Zirconium substituting for yttrium in Y2ZnS4 (Pnma) (site 4a at 0 0 0) was studied in r2SCAN with HSE06 band edges, where its emission width at 300 K (hole capture at charge 0) equals 0.37 eV.

Titanium substituting for magnesium in magnesium monoxide was studied in r2SCAN with HSE06 band edges, where its emission width at 300 K (hole capture at charge +1) equals 0.75 eV.

Within r2SCAN with HSE06 band edges, antimony substituting for tellurium in indium tellurate (P321) (site 1a at 0 0 0) (remark: further charges may be stable) is found to have an emission width at 300 K (electron capture at charge 0) of 0.61 eV.

Antisite selenium on the zinc sublattice in Zn4SeS3 (R3m) (site 3a at 0 0 0.5) was studied in r2SCAN with HSE06 band edges (remark: further charges may be stable), where its emission width at 300 K (hole capture at charge -1) equals 0.54 eV.

Nitrogen substituting for oxygen in BT2 (Pnma) (site 4c at 0.33 0.25 0.07) was studied in r2SCAN with HSE06 band edges (remark: further charges may be stable), where its emission width at 300 K (electron capture at charge 0) equals 0.69 eV.

Lithium substituting for strontium in Sr2ScTaO6 (P2_1/c) was studied in r2SCAN with HSE06 band edges, where its emission width at 300 K (electron capture at charge 0) equals 0.68 eV.

Within r2SCAN with HSE06 band edges, lanthanum substituting for strontium in SrGaTaO5 (C2/c) (remark: further charges may be stable) is found to have an emission width at 300 K (hole capture at charge 0) of 0.63 eV.

Chlorine substituting for oxygen in KTaP2O6(P2O7) (P2_12_12_1) (site 4a at 0.1 0.4 0.92) was studied in r2SCAN with HSE06 band edges (remark: further charges may be stable), where its emission width at 300 K (hole capture at charge 0) equals 0.78 eV.